compound	symmetry	case	functional	remark	result
AuCoLa₆Rh₂	R3, no. 146	-	DFT-r2SCAN	-	incompressibility 32 GPa
BaMg6Ag4	P-6m2	neutral Ag-on-Mg antisite (12-fold site), 33-atom cell, from the pure elements	DFT-r2SCAN	-	E_f 0.1 eV
a-SiO₂/a-HfO₂ (oxide layer: 75% Lu + 25% Zr)	-	-	DFT-r2SCAN	a learned potential made the glass	additional thickness 2.54 Å; formation energy per cation from the crystalline oxide 0.210 eV
Tl2VF7	Fd-3m	-	DFT-r2SCAN	-	mass per unit volume 5.21 g cm⁻³; E_compound − E_competing phases 82 meV per atom; cohesive energy (E_coh) 4.03 eV/atom
LaIn2Bi2	P63/mmc	-	r²SCAN+rVV10	-	enthalpy of formation -0.4 eV/atom
NbTa₄Ti	F4̄3m, no. 216	-	DFT-PBEsol	-	lowest ω_opt(Γ) (< 0 if imaginary) 68.16 1/cm
K2NaNiF6	I4/mmm	-	r²SCAN+U shifted to the HSE06 gap	-	photon energy hν at the 1 per micron onset of direct absorption 3.15 eV; calculated absorption onset energy minus bandgap 0.33 eV; photon energy hν at the 10 per micron onset of direct absorption 4.79 eV; coefficient of direct absorption for 589 nm light 0.00 per μm; theoretical maximum power conversion efficiency of a 0.5 μm thick solar cell from direct absorption 2.9 %
Ba₄Hf₃O₁₀	I4/mmm, no. 139	Ba vacancy, site 4e at 0 0 0.3	r²SCAN with HSE06 band edges	further charges may be stable	emission FWHM at 300 K for electron capture in charge state -1 0.67 eV
Mn₂TaTi₃	P4/mmm, no. 123	-	MACE-MPA-0 (machine-learned potential)	-	enthalpy of formation -0.2 eV/atom
Hf2V3Ni	R-3m	-	DFT-r2SCAN	-	wavelength of the dip in reflectivity 430 nm; reflectance R(λ_dip) 50 %
Ga₃RhRu₂	P4/mmm, no. 123	-	DFT-r2SCAN	-	nearest-neighbour Ru–Ga distance 2.57 Å; nearest-neighbour Rh–Ga distance 2.62 Å
GeO₃Tl₂	Cmc2₁, no. 36	-	r²SCAN+rVV10 shifted to the HSE06 gap	-	photon energy hν at the 1 per micron onset of direct absorption 3.61 eV; calculated absorption onset energy minus bandgap 0.33 eV; photon energy hν at the 10 per micron onset of direct absorption 3.80 eV; coefficient of direct absorption for 589 nm light 0.00 per μm; theoretical maximum power conversion efficiency of a 0.5 μm thick solar cell from direct absorption 0.8 %
Au₂CuF₈	P2₁/c, no. 14	-	DFT-r2SCAN	-	enthalpy of formation -1.4 eV/atom
AgLa₂Sr	P4mm, no. 99	Na substituting for Sr, 1 in 8	DFT-PBEsol	-	electronic DOS in a window of about ±0.4 eV centered on the Fermi energy 1.147 states/eV per atom
MgO₆PdPt₂	Cmmm, no. 65	Pd vacancy, in equilibrium with the phases into which the crystal would decompose	r²SCAN with HSE06 band edges	-	ΔE_f(q = 0) with the Fermi energy at the VBM 3.40 eV; ΔE_f(q = -1) with the Fermi energy at the VBM 3.71 eV; ΔE_f(q = -2) with the Fermi energy at the VBM 4.45 eV
CaCuNi	Imma, no. 74	-	DFT-r2SCAN	-	L* value 82; a* value 1; b* coordinate in CIELAB colour space 3; CIE 1976 a,b chroma 3
La2Ni4GaP3	P-4m2	-	DFT-r2SCAN	-	worst-axis ρ_0λ 28.0 ×10⁻¹⁶ Ω m²
As₂SSc₆Te₃	C2/m, no. 12	-	DFT-r2SCAN	-	rigidity modulus 51.8 GPa; Young's modulus E 128 GPa; Poisson's ratio 0.23; mass per unit volume 5.16 g cm⁻³; K 79.8 GPa; Ranganathan–Ostoja-Starzewski anisotropy index 0.50
FeO₆PuSr₂	P2₁/c, no. 14	-	r²SCAN+U shifted to the HSE06 gap	-	RI at 589 nm (16° from the c axis) 2.21; n (E ∥ b, λ = 589 nm) 2.22; n(589 nm) at 19° from the a axis 2.23
CuScW2O8	P-1	-	DFT-r2SCAN	-	E_coh with spin-orbit coupling 6.21 eV/atom
BrLaO₇Pb₆	Cmcm, no. 63	-	r²SCAN+rVV10	-	absolute value of the nuclear quadrupole coupling constant of bromine 25.7 MHz; highest ν_NQR(Br) 13.3 MHz
GeKNaO₃	Pna2₁, no. 33	at 300 K	DFT-r2SCAN	-	lattice thermal conductivity 1.5 W m-1 K-1; κ_L (isotopically pure) 1.6 W m-1 K-1; lattice thermal conductivity κ_L for 100 nm grains 1.4 W m-1 K-1; lattice thermal diffusivity α_L 0.68 mm²/s; volumetric heat capacity at constant volume 2.28 MJ/(m³ K); heat-capacity-weighted anharmonic phonon linewidth as a percentage of frequency 4.2
Ga2SiTe	I-42d	(110) surface	r²SCAN+rVV10	-	surface energy σ 0.8 J/m^2
Sr2PdPt	Fm-3m	-	DFT-r2SCAN	-	mean Bader effective charge Q_B of Sr 1.33 e; mean Bader effective charge Q_B of Pd -1.10 e; mean Bader effective charge Q_B of Pt -1.56 e
CdCu₂S₂SnTe₂	Fmm2, no. 42	-	r²SCAN+rVV10	without LO-TO splitting	highest-frequency Γ mode without LO–TO splitting 299 1/cm
ScCoIrSi2	I-4m2	-	DFT-r2SCAN	-	absolute value of the nuclear quadrupole coupling constant of cobalt 21.5 MHz; highest ν_NQR(Co) 4.62 MHz; V_zz at the Si nucleus -0.87 ×10²¹ V/m²
La₃O₂₄Y₁₃	P1, no. 1	-	DFT-r2SCAN	-	11 component of the elastic stiffness tensor in Voigt notation 218 GPa; 12 component of the elastic stiffness tensor in Voigt notation 98.9 GPa; 13 component of the elastic stiffness tensor in Voigt notation 99.9 GPa; 22 component of the elastic stiffness tensor in Voigt notation 224 GPa; 23 component of the elastic stiffness tensor in Voigt notation 101 GPa; 33 component of the elastic stiffness tensor in Voigt notation 227 GPa
La₃Sb₂Te	P3̄m1, no. 164	-	PET-OMat-S (machine-learned potential)	without LO-TO splitting	highest-frequency Γ mode without LO–TO splitting 140 1/cm
Ac₃Te₈Tl₄Y	R3̄m, no. 166	-	r²SCAN+rVV10	-	Tl 6s PDOS per atom integrated over occupied states 1.9; occupied Tl 6s band center relative to the valence band maximum -4.91 eV; Tl 6p PDOS per atom integrated over occupied states 1.0; Y 4d PDOS per atom integrated over occupied states 1.7; Ac 6d PDOS per atom integrated over occupied states 1.9; Ac 5f PDOS per atom integrated over occupied states 0.4
Ba₂CuO₃	Immm, no. 71	-	r²SCAN+rVV10	-	mass per unit volume 6.36 g cm⁻³; E_compound − E_competing phases -35 meV per atom; cohesive energy (E_coh) 5.09 eV/atom
PtAg5	P4/mmm	-	DFT (LDA)	doubtful: it includes the strain energy of another functional's geometry	enthalpy of formation 0.0 eV/atom
Au₃La₃Ni(32̄1̄2) slab	R3̄, no. 148	no spin	r²SCAN+rVV10	-	WF 3.0 eV